DFT results

Formula	Symmetry	Case	Method	Remark	Result
wurtzite GaN	P63mc	As on N's site next to B on Ga's site	r2SCAN	-	transition level above valence band (+2/+1) -0.22 eV; transition level above valence band (+1/0) 0.23 eV
delafossite CuLaO2	-	O_{i} center	HSE06	-	transition level above valence band (0/-1) 1.84 eV; transition level below conduction band (0/-1) 2.03 eV; transition level above valence band (-1/-2) 2.50 eV; transition level below conduction band (-1/-2) 1.37 eV
Ag2S4SiSr	I222, No. 23	Al_{Si} center	r2SCAN with HSE06 band edges	-	transition level above valence band (0/-1) 0.04 eV; transition level below conduction band (0/-1) 1.67 eV
α-quartz silicon(IV) oxide	P3_221, No. 154	F_{i}–Hf_{Si}	r2SCAN	Hf_Si–F_i(+1) can rearrange into a lower defect; the host may rearrange around Hf_Si–F_i(0); Hf_Si–F_i can rearrange into a lower defect; the host may rearrange around Hf_Si–F_i(+1)	transition level above valence band (+1/0) -0.30 eV
BeTe2Zn	Pmn2_1, No. 31	Be_{i} center	HSE06	further charges may be stable	transition level above valence band (0/-2) 2.23 eV; transition level below conduction band (0/-2) 0.34 eV
Al5C3N	P6_3/mmc, No. 194	C_{i} center	r2SCAN with HSE06 band edges	-	transition level above valence band (+1/0) 1.07 eV; transition level below conduction band (+1/0) 1.24 eV; transition level above valence band (0/-1) 1.59 eV; transition level below conduction band (0/-1) 0.73 eV; transition level above valence band (-1/-2) 1.68 eV; transition level below conduction band (-1/-2) 0.63 eV
ILaO9V2	Pbcm, No. 57	Ni_{V} center, Wyck. 4c, x/a = 0.47, y/b = 0.25, z/c = 0	r2SCAN with HSE06 band edges	-	transition level above valence band (0/-1) 1.87 eV; transition level below conduction band (0/-1) 2.08 eV; transition level above valence band (-1/-2) 1.90 eV; transition level below conduction band (-1/-2) 2.05 eV; transition level above valence band (-2/-3) 3.06 eV; transition level below conduction band (-2/-3) 0.90 eV
discandium trisulfide	Fddd, No. 70	N_{S} center, 32h site at (0.12, 0.37, 0.21)	HSE06	-	transition level above valence band (+1/-1) 0.36 eV; transition level below conduction band (+1/-1) 1.64 eV
zinc-blende carborundum	-	Ca_{Si} center	r2SCAN with HSE06 band edges	-	transition level above valence band (+1/0) 0.95 eV; transition level above valence band (0/-1) 1.45 eV; transition level below conduction band (0/-1) 0.78 eV; transition level above valence band (-1/-2) 1.96 eV; transition level below conduction band (-1/-2) 0.27 eV
B3HoLi6O9	P2_1/c, No. 14	Ho_{Li} center, Wyckoff position 4e at (0.43, 0.0, 0.32)	r2SCAN with HSE06 band edges	further charges may be stable; 4f levels left out	transition level above valence band (+2/+1) 5.04 eV; transition level below conduction band (+2/+1) 1.55 eV; transition level above valence band (+1/0) 5.11 eV; transition level below conduction band (+1/0) 1.48 eV; transition level above valence band (0/-2) 5.90 eV; transition level below conduction band (0/-2) 0.69 eV
tetragonal silver indium disulfide	-	Va_{S} center	DD-RSH-CAM	further charges may be stable	transition level above valence band (+2/0) 0.92 eV; transition level below conduction band (+2/0) 1.13 eV
BaZrF6	Cmme	K on Ba's site	HSE06	further charges may be stable	transition level above valence band (0/-1) 1.26 eV; transition level below conduction band (0/-1) 7.46 eV
InAl3As4	P-43m	C on As's site	HSE06	-	transition level above valence band (0/-1) 0.09 eV; transition level below conduction band (0/-1) 2.09 eV
silver orthosilicate	P4_2/n, No. 86	O_{i} center	r2SCAN with HSE06 band edges	-	transition level above valence band (0/-1) 1.42 eV; transition level below conduction band (0/-1) 0.43 eV
dilanthanum trisulfide	Pnma, No. 62	Va_{S} center, Wyck. 4c, x/a = 0.37, y/b = 0.25, z/c = 0.57	r2SCAN+rVV10 with HSE06 band edges	further charges may be stable	transition level above valence band (+2/+1) 1.65 eV; transition level below conduction band (+2/+1) 0.08 eV; transition level above valence band (+1/0) 1.71 eV; transition level below conduction band (+1/0) 0.02 eV
O6SnTa2	C2/c, No. 15	Ta_{Sn} center	r2SCAN with HSE06 band edges	further charges may be stable	transition level above valence band (+3/+2) 1.28 eV; transition level below conduction band (+3/+2) 1.75 eV; transition level above valence band (+2/+1) 2.23 eV; transition level below conduction band (+2/+1) 0.80 eV
RbNdMo2O8	Pbcn	Mo on Nd's site	r2SCAN with HSE06 band edges	4f levels left out	transition level above valence band (0/-1) 4.86 eV; transition level below conduction band (0/-1) 0.28 eV
AsS2	P2_1, No. 4	Va_{S} center, crystallographic site 2a located at 0.4, 0.82, 0.25	r2SCAN+rVV10 with HSE06 band edges	further charges may be stable; From another starting structure this defect rearranged the whole cell, so a lower form exists, its energies are upper limits, and its levels may be wrong	transition level above valence band (0/-2) 2.04 eV; transition level below conduction band (0/-2) 0.02 eV
Bi2GeO5	Cmc2_1, No. 36	Ge_{Bi} center	HSE06	-	transition level above valence band (+3/+1) 0.85 eV; transition level below conduction band (+3/+1) 2.94 eV; transition level above valence band (+1/-1) 2.44 eV; transition level below conduction band (+1/-1) 1.35 eV
BNaO8S2	P2/c, No. 13	Ca_{Na} center	r2SCAN with HSE06 band edges	-	transition level above valence band (+1/-1) 4.83 eV; transition level below conduction band (+1/-1) 3.41 eV
MgPS2Se	C2/m, No. 12	As_{S} center	r2SCAN+rVV10 with HSE06 band edges	-	transition level above valence band (+1/0) 0.67 eV; transition level below conduction band (+1/0) 2.78 eV; transition level above valence band (0/-1) 1.69 eV; transition level below conduction band (0/-1) 1.76 eV
rhombohedral diantimony tritelluride	R-3m, No. 166	Mo_{i} center	r2SCAN+rVV10 with HSE06 band edges	-	transition level above valence band (+2/0) 0.31 eV; transition level below conduction band (+2/0) 0.12 eV
YScO2(O2)	Cm	F on O's site, site 2a at 0.59 0 0.76	HSE06	further charges may be stable	transition level above valence band (+1/-1) 2.03 eV; transition level below conduction band (+1/-1) 3.42 eV
β-platinic oxide	Pnnm, No. 58	Ni_{Pt} center	r2SCAN with HSE06 band edges	further charges may be stable	transition level above valence band (0/-1) 1.01 eV; transition level below conduction band (0/-1) 1.03 eV; transition level above valence band (-1/-2) 1.43 eV; transition level below conduction band (-1/-2) 0.61 eV